| Formula | Space group | System | measured | Theory | Remark | Result |
|---|---|---|---|---|---|---|
| monoclinic HfI2Cl2 | P2/c, #13 | - | - | r2SCAN+rVV10 | - | distance to the next valence band 0.00 eV |
| monoclinic Na3Ga2RhO6 | C2/m, #12 | - | - | r2SCAN shifted to the HSE06 gap | - | refractive index at 589 nm (perpendicular to the ab plane) 1.86; refractive index at 589 nm (along a) 2.02; refractive index at 589 nm (along b) 2.02 |
| CsCl-type RuAl | - | - | - | r2SCAN | - | mean Bader charge (Ru) -2.07 e; mean Bader charge (Al) 2.07 e |
| orthorhombic In3Ga2AsP4 | Imm2, #44 | - | - | PET-MAD-S 1.6 (machine-learned potential) | - | lowest optical phonon at the zone centre (negative if imaginary) 48.95 cm⁻¹; mean lattice thermal conductivity at 300 K 20.40 W/(m K); mean lattice thermal conductivity at 300 K with a single isotope of each element 20.64 W/(m K) |
| hexagonal GeO2 | - | substitutional Mg impurity at the Ge site (Mg_Ge) | - | r2SCAN | the host may rearrange around Mg_Ge(+1); the host may rearrange around Mg_Ge(+2) | transition level above valence band (+2/+1) -0.84 eV |
| cubic RhAuCuZn | F-43m, #216 | (110)-oriented surface, 10.6 Å thick layer | - | r2SCAN+D3(BJ)+SOC | - | density of states within about 0.2 eV of the Fermi level 0.348 states/eV per atom |
| tetragonal ZnSb3O8 | P-421m, #113 | - | - | r2SCAN | - | contrast of the reflectance between polarisations at 633 nm 9 points; mean ε2 of the transitions between bands from 800 to 2500 nm 1.9; mean absorption of a small sphere in water from 700 to 1350 nm 9.4 μm² per μm³; mean absorption of a small sphere in water from 400 to 700 nm 5.3 μm² per μm³ |
| monoclinic C14H10N4O6 | P21/c, #14 | - | - | r2SCAN+rVV10 | - | hole mass (normal to the bc plane) 4.9 m_e; hole mass (along c) 9.1 m_e |
| amorphous C0.62N0.16Si0.14H0.08 (2.370 g/cc) | - | - | - | r2SCAN+rVV10 | a learned potential made the glass | pressure 0.2 GPa |
| tetragonal Zr2Ag | I4/mmm, #139 | - | - | r2SCAN | - | highest phonon energy 26 meV |
| tetragonal LaPd3Si | P4mm, #99 | - | - | r2SCAN | - | resistivity times mean free path along worst axis 17.7 ×10⁻¹⁶ Ω m² |
| Bi2MoO6 | P42/mnm | Ti substituting for Bi, 1 in 8 | undoped Bi2MoO6 (γ, Pca21): optical gap = 2.84 eV (powder, direct-gap Kubelka-Munk plot, 16 nm crystallites, diffuse reflectance) | HSE06 | doubtful | theoretical widest gap near the Fermi level 1.035 eV |